DFT results

compound & space group & system & functional & result \\
\hline
K3SbS3 & P213 & at 300 K & r²SCAN+rVV10 & median mean free path of heat carriers 15 nm; thermal-conductivity-weighted median phonon group velocity 1.8 km s⁻¹; median lifetime of heat-carrying phonons 5.7 ps \\
LaMgPd5P2 (lanthanum magnesium palladium phosphide) & P4/mmm & - & r2SCAN & plasma energy ħω_p 3.47 eV; rms Fermi velocity ⟨v_F²⟩^(1/2) 5.96 ×10⁵ m/s; resistivity–mean free path product (ρλ) 25.5 ×10⁻¹⁶ Ω m²; ωp,min 2.87 eV; ħω_p (max) 3.74 eV; ρλ product along the best axis 22.6 ×10⁻¹⁶ Ω m² \\